1. orthorhombic GdRbTe3Zn in No. 63: r²SCAN+rVV10 total spin moment 0.00 μB/formula unit